DFT results

formula & space group & theory & bulk modulus [GPa] \\
\hline
Bi₃InS₆ & #36 & r²SCAN+rVV10 & 57 \\
Bi₃InSe₆ & #36 & r²SCAN+rVV10 & 48 \\